formula  space group  method  result
BiScO3  Cc  PET-OMat-S (machine-learned potential)  cell volume V 563.7 Å³; number of formula units Z 8; volume per atom 14.09 Å³
LuCaNaH6  P-6  r²SCAN  cell volume V 97.01 Å³; number of formula units Z 1